With PET-MAD-S 1.6+D3(BJ) (machine-learned potential), we obtain for CaCu₂O₂ (I4₁/amd) a volume of the conventional unit cell (Z = 4) of 256.1 Å³.
With Stillinger-Weber (force field), we obtain for Zn₃SSe₂ (P3m1) a volume of the conventional unit cell (Z = 1) of 131.1 Å³.
Calculations on Nb₂W₃TiC₆ (P4mm) with SG4 yield a volume of the conventional unit cell of 124.8 Å³ and a number of formula units Z of 1.
With PET-OMAD-S (machine-learned potential), we obtain for HgSi₄ (Fmmm) a volume of the conventional unit cell of 370.9 Å³ and a number of formula units Z of 4.
Calculations on TiPtCuIn (F4̄3m) with AM05 yield a volume of the conventional unit cell of 248.8 Å³ and a number of atoms in the cell of 16.
Calculations on LiAuAsCl (Pmmn) with SevenNet-l3i5 (machine-learned potential) yield a volume of the conventional unit cell of 185.1 Å³ and a number of atoms in the cell of 8.
With PET-OMAD-S (machine-learned potential), we obtain for Ta₄C₃ (R3m) a volume of the conventional unit cell (hexagonal axes, Z = 3) of 253.7 Å³.
With r2SCAN, we obtain for Zr₂NbGe₂ (Immm) a volume of the conventional unit cell of 188.4 Å³ and a number of formula units Z of 2.